Computed values

With r2SCAN+rVV10 with HSE06 band edges, we obtain for interstitial In in Ca3In2As4 (space group Pnnm) a ZPL of the conduction-band-to-defect transition (initial charge state +2) of 0.57 eV, a relaxation energy E<sub>rel</sub> (electron capture, initial charge +2) of 0.26 eV, an emission peak energy for radiative electron capture in charge state +2 of 0.31 eV and a PL band width W(300 K) for electron capture by the +2 state of 0.28 eV.

Calculations on a Si-on-N substitution in C<sub>2</sub>H<sub>9</sub>BKN (space group P2<sub>1</sub>/c, #14) with r2SCAN+rVV10 with HSE06 band edges yield a ZPL for capture of a valence-band hole (initial charge state -1) of 3.64 eV.

With r2SCAN+rVV10 with HSE06 band edges, we obtain for W vacancy in W2SeS3 (space group Pm) (site 1b at 0.49 0.5 1.0) (remark: further charges may be stable) a ZPL for capture of a valence-band hole (initial charge state -2) of 0.82 eV, a lattice relaxation energy for hole capture by the -2 charge state of 0.07 eV, an emission peak energy for radiative hole capture in charge state -2 of 0.76 eV and a spectral width of the emission at T = 300 K (h⁺ capture, initial q = -2) of 0.14 eV.

Calculations on an As-on-S substitution in HfS<sub>3</sub> (hafnium trisulphide) (space group Cmcm, #63) (8g site at (0.2, 0.91, 0.25)) with r2SCAN+rVV10 with HSE06 band edges yield a ZPL for capture of a valence-band hole (initial charge state -1) of 1.20 eV, a lattice relaxation energy for hole capture by the -1 charge state of 0.25 eV, a mean phonon energy ħω for hole capture at q = -1 of 28 meV, a lower-bound Huang-Rhys factor for capture of a hole by the defect with charge -1 of 8.9, a classical activation energy for non-radiative capture of a hole by the defect with charge -1 of 0.92 eV and an emission peak energy for radiative hole capture in charge state -1 of 0.95 eV.

With r2SCAN with HSE06 band edges, we obtain for a Ga-on-Cu antisite in CuAuGa<sub>2</sub>O<sub>4</sub> (space group P-6m2, #187) (remark: further charges may be stable) a ZPL of the conduction-band-to-defect transition (initial charge state +1) of 0.77 eV, a relaxation energy E<sub>rel</sub> (electron capture, initial charge +1) of 0.23 eV, a mean energy of the phonons coupled to electron capture by a center of charge +1 of 61 meV, a Huang–Rhys factor (lower bound) for electron capture in the +1 charge state of 3.9, a classical ΔE<sub>b</sub> for nonradiative electron capture at charge +1 of 0.30 eV and an emission peak energy for radiative electron capture in charge state +1 of 0.54 eV.

With r2SCAN+rVV10 with HSE06 band edges, we obtain for Sn on Zn's site in BaZnSnS4 (space group Fdd2) (site 16b at 0.11 0.12 0.75) (remark: further charges may be stable) a ZPL of the conduction-band-to-defect transition (initial charge state +1) of 1.83 eV, a relaxation energy E<sub>rel</sub> (electron capture, initial charge +1) of 0.79 eV, a mean energy of the phonons coupled to electron capture by a center of charge +1 of 28 meV, a Huang–Rhys factor (lower bound) for electron capture in the +1 charge state of 28.3, a classical ΔE<sub>b</sub> for nonradiative electron capture at charge +1 of 0.34 eV and an emission peak energy for radiative electron capture in charge state +1 of 1.04 eV.

Calculations on Si on V's site in AlVO4 (space group C2/m) with r2SCAN with HSE06 band edges (remark: further charges may be stable) yield a ZPL of the conduction-band-to-defect transition (initial charge state 0) of 2.31 eV, a relaxation energy E<sub>rel</sub> (electron capture, initial charge 0) of 1.15 eV, a mean energy of the phonons coupled to electron capture by a center of charge 0 of 62 meV, a Huang–Rhys factor (lower bound) for electron capture in the 0 charge state of 18.7, a classical ΔE<sub>b</sub> for nonradiative electron capture at charge 0 of 0.29 eV and an emission peak energy for radiative electron capture in charge state 0 of 1.15 eV.

With r2SCAN+rVV10 with HSE06 band edges, we obtain for a N-on-Se substitution in Ra<sub>2</sub>SrSe<sub>3</sub> (space group P-3m1, #164) (1b site (0, 0, 0.5)) a ZPL for capture of a valence-band hole (initial charge state -1) of 1.86 eV, a lattice relaxation energy for hole capture by the -1 charge state of 0.61 eV, a mean phonon energy ħω for hole capture at q = -1 of 12 meV, a lower-bound Huang-Rhys factor for capture of a hole by the defect with charge -1 of 51.7 and an emission peak energy for radiative hole capture in charge state -1 of 1.25 eV.

Calculations on Se vacancy in Cu2GaAlSe2S2 (space group C2) with r2SCAN with HSE06 band edges yield a ZPL for capture of a valence-band hole (initial charge state -1) of 1.49 eV, a lattice relaxation energy for hole capture by the -1 charge state of 0.32 eV, a mean phonon energy ħω for hole capture at q = -1 of 20 meV, a classical activation energy for non-radiative capture of a hole by the defect with charge -1 of 1.10 eV, an emission peak energy for radiative hole capture in charge state -1 of 1.18 eV and a spectral width of the emission at T = 300 K (h⁺ capture, initial q = -1) of 0.31 eV.

Calculations on a Te-on-Cd antisite in ordered CdTe<sub>0.25</sub>Se<sub>0.75</sub> (space group P-43m, #215) with r2SCAN+rVV10 with HSE06 band edges yield a ZPL of the conduction-band-to-defect transition (initial charge state +1) of 0.79 eV, a relaxation energy E<sub>rel</sub> (electron capture, initial charge +1) of 0.47 eV, a mean energy of the phonons coupled to electron capture by a center of charge +1 of 16 meV, a Huang–Rhys factor (lower bound) for electron capture in the +1 charge state of 30.4 and a classical ΔE<sub>b</sub> for nonradiative electron capture at charge +1 of 0.05 eV.

With r2SCAN+rVV10 with HSE06 band edges, we obtain for Zr on Sc's site in ScInS3 (space group Cmc21) a ZPL for capture of a valence-band hole (initial charge state 0) of 1.96 eV, a lattice relaxation energy for hole capture by the 0 charge state of 0.23 eV, a mean phonon energy ħω for hole capture at q = 0 of 35 meV, a lower-bound Huang-Rhys factor for capture of a hole by the defect with charge 0 of 6.6, a classical activation energy for non-radiative capture of a hole by the defect with charge 0 of 3.19 eV and an emission peak energy for radiative hole capture in charge state 0 of 1.73 eV.

Calculations on Th on K's site in K2ThSeS2 (space group C2/m) (site 2d at 0 0.5 0.5) with r2SCAN+rVV10 with HSE06 band edges yield a ZPL for capture of a valence-band hole (initial charge state +2) of 2.43 eV, a lattice relaxation energy for hole capture by the +2 charge state of 0.33 eV, a mean phonon energy ħω for hole capture at q = +2 of 27 meV, a lower-bound Huang-Rhys factor for capture of a hole by the defect with charge +2 of 12.2, a classical activation energy for non-radiative capture of a hole by the defect with charge +2 of 3.34 eV and an emission peak energy for radiative hole capture in charge state +2 of 2.10 eV.

With r2SCAN with HSE06 band edges, we obtain for a vanadium-on-Ge substitution in Ag<sub>2</sub>BeGeSe<sub>4</sub> (space group I-4, #82) a ZPL for capture of a valence-band hole (initial charge state -1) of 0.94 eV, a lattice relaxation energy for hole capture by the -1 charge state of 0.14 eV, a mean phonon energy ħω for hole capture at q = -1 of 31 meV, a lower-bound Huang-Rhys factor for capture of a hole by the defect with charge -1 of 4.5, a classical activation energy for non-radiative capture of a hole by the defect with charge -1 of 1.16 eV and an emission peak energy for radiative hole capture in charge state -1 of 0.81 eV.

With r2SCAN with HSE06 band edges, we obtain for a vacant Cu site in SrCu<sub>2</sub>O<sub>4</sub> (space group I4<sub>1</sub>/a, #88) (remark: further charges may be stable) a ZPL of the conduction-band-to-defect transition (initial charge state +2) of 1.57 eV, a relaxation energy E<sub>rel</sub> (electron capture, initial charge +2) of 0.14 eV, a mean energy of the phonons coupled to electron capture by a center of charge +2 of 46 meV, a Huang–Rhys factor (lower bound) for electron capture in the +2 charge state of 3.0, a classical ΔE<sub>b</sub> for nonradiative electron capture at charge +2 of 3.60 eV and an emission peak energy for radiative electron capture in charge state +2 of 1.43 eV.

With hybrid DFT (HSE06), we obtain for a Zr-on-Li substitution in ferroelectric lithium metaniobate a ZPL for capture of a valence-band hole (initial charge state +2) of 4.06 eV, a lattice relaxation energy for hole capture by the +2 charge state of 0.52 eV, a mean phonon energy ħω for hole capture at q = +2 of 87 meV, a lower-bound Huang-Rhys factor for capture of a hole by the defect with charge +2 of 5.9, a classical activation energy for non-radiative capture of a hole by the defect with charge +2 of 6.05 eV and an emission peak energy for radiative hole capture in charge state +2 of 3.54 eV.

Calculations on a vacant S site in wurtzstannite Cu<sub>2</sub>HgGeS<sub>4</sub> (crystallographic site 2a located at 0, 0.34, 0.09) with r2SCAN with HSE06 band edges yield a ZPL for capture of a valence-band hole (initial charge state -1) of 1.01 eV, a lattice relaxation energy for hole capture by the -1 charge state of 0.09 eV, an emission peak energy for radiative hole capture in charge state -1 of 0.92 eV and a spectral width of the emission at T = 300 K (h⁺ capture, initial q = -1) of 0.16 eV.

Calculations on Cd on Te's site in CdBeTe2 (space group I-42d) with r2SCAN+rVV10 with HSE06 band edges yield a ZPL of the conduction-band-to-defect transition (initial charge state +1) of 1.63 eV, a relaxation energy E<sub>rel</sub> (electron capture, initial charge +1) of 0.38 eV, a mean energy of the phonons coupled to electron capture by a center of charge +1 of 23 meV, a Huang–Rhys factor (lower bound) for electron capture in the +1 charge state of 16.6, a classical ΔE<sub>b</sub> for nonradiative electron capture at charge +1 of 1.02 eV and an emission peak energy for radiative electron capture in charge state +1 of 1.25 eV.